Simulation summary

Q: What does r²SCAN+rVV10 give for monoclinic AgSb$_2$ (space group P2$_1$/c, No. 14)?
A: The E$_f$ is 0.09 eV/atom.

Q: What does r2SCAN meta-GGA give for rhombohedral Sc$_2$Zn$_2$O$_5$ (space group R3m, No. 160)?
A: The E$_f$ is -2.77 eV/atom.

Q: What does DFT (PBEsol) give for RbIrSe2 (space group P-3m1)?
A: The E$_f$ is -0.61 eV/atom.

Task: estimate the r2SCAN meta-GGA result for hexagonal NiSrSe$_3$ (space group P6$_3$mc, No. 186).
Answer: E$_f$ -0.91 eV/atom

Task: estimate the HSEsol result for chalcopyrite GaCuS$_2$ (space group I$\bar{4}$2d, No. 122).
Answer: E$_f$ -0.76 eV/atom

Q: What does r2SCAN meta-GGA give for tetragonal NiZr$_5$Sb$_9$ (space group P4/n, No. 85)?
A: The E$_f$ is -0.64 eV/atom.

Task: estimate the r²SCAN+rVV10 result for rhombohedral VU$_3$K$_3$Se$_8$ (space group R$\bar{3}$m, No. 166).
Answer: E$_f$ -1.52 eV/atom

Task: estimate the r2SCAN meta-GGA result for tetragonal ZrPbO$_4$ (space group I4$_1$/a, No. 88).
Answer: E$_f$ -2.31 eV/atom

Task: estimate the r²SCAN+rVV10 result for rhombohedral BiNa$_2$KBr$_6$ (space group R3, No. 146).
Answer: E$_f$ -1.44 eV/atom

Q: What does r2SCAN meta-GGA give for Ba3Lu4O9 (space group R3)?
A: The E$_f$ is -3.49 eV/atom.

Q: What does r2SCAN meta-GGA give for Na2MnInSe4 (space group P2/m)?
A: The E$_f$ is -0.99 eV/atom.

Task: estimate the vdW-DF-cx result for monoclinic HfTe$_3$ (space group P2$_1$/m, No. 11).
Answer: E$_f$ -0.64 eV/atom

Task: estimate the LAK result for rhombohedral Al$_3$Se$_2$ (space group R$\bar{3}$m, No. 166) (remark: doubtful: it includes the strain energy of another functional's geometry).
Answer: E$_f$ -0.10 eV/atom

Task: estimate the r2SCAN meta-GGA result for orthorhombic Ag$_9$Pd$_2$Sr$_3$ (space group Immm, No. 71).
Answer: E$_f$ -0.24 eV/atom

Task: estimate the r2SCAN meta-GGA result for rhombohedral Sc$_6$Ca$_{13}$F$_{43}$ (space group R3, No. 146).
Answer: E$_f$ -4.22 eV/atom

Q: What does r2SCAN meta-GGA give for CaLa3Cu2 (space group Pmc21)?
A: The E$_f$ is -0.08 eV/atom.

Task: estimate the BLYP result for tetragonal Cu$_2$TiZrSi$_4$ (space group P4mm, No. 99).
Answer: E$_f$ -0.28 eV/atom

Task: estimate the WC result for Zr4NiSn (space group I422) (remark: doubtful: it includes the strain energy of another functional's geometry).
Answer: E$_f$ -0.34 eV/atom

Q: What does r2SCAN meta-GGA give for tetragonal ZnAu$_6$Pd (space group I4/mmm, No. 139)?
A: The E$_f$ is -0.13 eV/atom.

Q: What does r2SCAN meta-GGA give for monoclinic In$_3$Ir$_2$La$_2$ (space group C2/m, No. 12)?
A: The E$_f$ is -0.68 eV/atom.

Task: estimate the r2SCAN meta-GGA result for orthorhombic Sn$_3$PbS$_4$ (space group Cmmm, No. 65).
Answer: E$_f$ -0.46 eV/atom

Q: What does r2SCAN meta-GGA give for Hf3GeN (space group Cmcm)?
A: The E$_f$ is -1.26 eV/atom.

Task: estimate the WC result for BaGa2Se2Te2 (space group Cccm).
Answer: E$_f$ -0.91 eV/atom

Q: What does r2SCAN meta-GGA give for rhombohedral TaInF$_6$ (space group R$\bar{3}$m, No. 166)?
A: The E$_f$ is -3.13 eV/atom.